Crystal	Symmetry	System	Functional	Remark	Result
Ta₆VPd	I4/mmm, tetragonal	-	r2SCAN	-	bare plasma frequency ωpl 3.86 eV; square root of the mean-square Fermi velocity 3.57 ×10⁵ m/s; product of electrical resistivity ρ and carrier mean free path λ 13.1 ×10⁻¹⁶ Ω m²; ħω_p,min 3.17 eV; largest principal plasma frequency 4.17 eV; figure of merit ρλ along the optimal transport axis 11.3 ×10⁻¹⁶ Ω m²
cubic ZnGa₂O₄(110) covered by cuprite Cu₂O(110)	-	-	r2SCAN+rVV10 with HSE06 band edges	-	hole barrier from Cu₂O into ZnGa₂O₄ 2.93 eV; electron barrier from ZnGa₂O₄ into Cu₂O 0.459 eV
MoCo₂Ni	P4/mmm, tetragonal	-	vdW-DF-C09	without LO-TO splitting	ω_max(Γ) 262 cm-1
Pt2NiAl	Fm-3m	-	r2SCAN	-	Pt 5d orbital occupancy per atom 9.1; Ni 3d orbital occupancy per atom 8.9; Ni 3d-band center vs. EF (occupied states) -1.47 eV; Al 3p orbital occupancy per atom 2.3; Al 3p-band center vs. EF (occupied states) -4.89 eV
C18H18N8NiO2	P-1	-	r2SCAN+rVV10	-	magnitude of e²qQ/h at the O site 10.0 MHz; highest ν_NQR(O) 2.73 MHz
C13H13F2NO5	P-1	-	r2SCAN+rVV10	-	calculated band gap Eg 2.44 eV
Mo₂SSeTe₂	Cm, monoclinic	two-dimensional crystal, 1 layer	rVV10	-	cleaving energy 0.47 J m-2
NaMnInCl₆	P4₂nm, tetragonal	-	r2SCAN+U+rVV10	-	CBM effective mass 0.65 mₑ
AmPN₃	C222₁, orthorhombic	-	r2SCAN	-	calculated band gap in the semiconducting spin channel 2.92 eV
AcFe₂RhO₆(O₂)	P2/m, monoclinic	-	HSE06	-	highest Fe on-site moment magnitude within atom-centered spheres 3.73 μ_B; highest Rh on-site moment magnitude within atom-centered spheres 0.53 μ_B; highest O on-site moment magnitude within atom-centered spheres 0.28 μ_B
CsNa₃U₄Mo₂O₂₀	P1̄, triclinic	-	r2SCAN	-	rigidity modulus 22.6 GPa; Young's modulus (Y) 57.2 GPa; Poisson's ratio ν 0.27; ρ 5.64 g/cm³; modulus of hydrostatic compression 32.3 GPa; universal elastic anisotropy index 2.4
Mg₂CdZnS₄	I4̄2m, tetragonal	point defect Bi_Cd, 1 in 4	r2SCAN+D3(BJ)-ATM	-	ΔE_sub 3.07 eV
Y₈In₂Ga	C2/m, monoclinic	-	r2SCAN	-	magnitude of e²qQ/h at the Ga site 9.83 MHz; highest ν_NQR(Ga) 4.92 MHz
C₁₆H₁₀Se₄	P2₁/c, monoclinic	-	r2SCAN+SOC	-	SOC-induced valence-band spin splitting 0.00 meV; k-linear spin-splitting coefficient of the valence band 0.00 eV Å; energy separation of the spin-split conduction bands 0.00 meV; coefficient α of the linear-in-k spin splitting in the conduction band 0.00 eV Å
Ag₅S₃	P2₁/m, monoclinic	-	r2SCAN+rVV10	-	ρ 6.78 g/cm³; energy above the convex hull of competing phases 50 meV per atom; atomization energy per atom 3.19 eV atom⁻¹; total DOS at the Fermi energy 0.38 per eV per atom
Ca₄CdO₅	I4/m, tetragonal	-	r2SCAN	-	Cd 4d orbital occupancy per atom 10; occupied Cd 4d band center relative to the valence band maximum -6.60 eV; O 2p orbital occupancy per atom 5.4; occupied O 2p band center relative to the valence band maximum -1.36 eV
NbRu3Ge2	P4/mmm	-	r2SCAN	-	rigidity modulus 74.7 GPa; Young's modulus (Y) 203 GPa; Poisson's ratio ν 0.36; ρ 10.5 g/cm³; modulus of hydrostatic compression 242 GPa; universal elastic anisotropy index 0.15
Pb₂CaBiBr₂Cl	P4/mmm, tetragonal	-	OFR2	-	DOS within ~0.2 eV of EF 0.156 states/eV per atom
NaCa2MnCl8	P2/m	-	r2SCAN+U+rVV10	-	electron effective mass mn* (density of states) 14 mₑ; effective density of states in the conduction band at 300 K 1.3e+21 cm⁻³; gap to the next-higher conduction band in the same spin channel 2.55 eV; valence-band hole effective mass 18 mₑ; hole DOS effective mass 11 mₑ; NV (300 K) 9.7e+20 cm⁻³
LaY3Ag2	P4/mmm	-	PBEsol	-	lowest q = 0 optical phonon frequency ν_opt (minus sign if imaginary) 59.14 cm-1
Mg₄Rh₂In₃	C2/m, monoclinic	-	r2SCAN	-	450 nm reflectance 47 %; 550 nm reflectance 50 %; 633 nm reflectance 55 %; 650 nm reflectance 56 %
Sn₂IF₃	C222₁, orthorhombic	-	HSE06	-	calculated band gap Eg 3.39 eV
KIn₂	Imma, orthorhombic	-	r2SCAN	-	ρ 4.666 g/cm³; average nearest-neighbor distance 3.184 angstrom; unit-cell edge length a 5.092 angstrom; cell length b 8.674 angstrom; c lattice constant 8.662 angstrom; average K-site bond length (14 nearest neighbors) 3.776 angstrom
NiAmAtO₆	P312, trigonal	-	r2SCAN+U	-	volume 13.0 Å3/atom
Co₂TaTe₃	P2₁/m, monoclinic	-	r2SCAN+rVV10	-	N(EF) including spin-orbit coupling 0.26 per eV per atom
Na₃GeTaSi₃O₁₂	Cc, monoclinic	-	r2SCAN	-	aa component of the lattice thermal conductivity tensor at 300 K (BTE with r2SCAN force constants) 1.42 W/(m·K); κL along b at 300 K (r2SCAN, phonon BTE) 1.24 W/(m·K); c-axis lattice thermal conductivity at 300 K from the Boltzmann transport equation with r2SCAN 1.23 W/(m·K); phonon MFP at 50% of cumulative κL at 300 K from the Boltzmann transport equation with r2SCAN 5.2 nm; average LTC at 300 K excluding isotope scattering, from r2SCAN Boltzmann transport calculations 1.27 W/(m·K); four-phonon scattering rate of heat-carrying phonons normalized to their total rate at 300 K (Boltzmann equation, r2SCAN functional) 21.0 %
Sr₃WN₃	P6₃/m, hexagonal	-	r2SCAN	-	Vzz(N) 4.47 ×10²¹ V/m²; η of the EFG at N 0.86; magnitude of e²qQ/h at the N site 2.21 MHz; highest ν_NQR(N) 2.13 MHz
Mn₅FeCo₄	P4/mmm, tetragonal	(110)-oriented surface, 5.9 Å film	PBEsol	doubtful	DOS within ~0.2 eV of EF 1.136 states/eV per atom; electron spin polarization in an energy window around EF 25.59 %; largest on-site spin moment 3.165 μ_B
TlSrGeCl5	C2/c	-	r2SCAN+rVV10	-	E_f -1.69 eV atom⁻¹
Mg₂Pd₃O₈	C2/m, monoclinic	at 300 K	r2SCAN	-	phononic part of the thermal conductivity 30 W/(m·K); monoisotopic lattice thermal conductivity 31 W/(m·K); κ_lat (grain size 100 nm) 14 W/(m·K); phonon thermal diffusivity Dph 11 mm²/s; volumetric heat capacity at constant volume 2.65 MJ/(m³ K); heat-capacity-weighted anharmonic phonon linewidth as a percentage of frequency 0.83
Na₂Lu(CO₃)₂F	C2/c, monoclinic	-	r2SCAN shifted to the HSE06 gap	-	refractive index in the long-wavelength limit 1.58; electronic dielectric constant 2.49; real refractive index (589 nm) 1.59; Δn (long-wavelength limit) 0.069; optical birefringence at 589 nm 0.072; Abbe number 67
CaLuCuSe₂S	Cmcm, orthorhombic	-	r2SCAN shifted to the HSE06 gap	-	refractive index in the long-wavelength limit 2.61; electronic dielectric constant 6.80; real refractive index (589 nm) 2.80; Δn (long-wavelength limit) 0.041; optical birefringence at 589 nm 0.048; photon energy at which the direct absorption coefficient reaches 1 μm⁻¹ 2.75 eV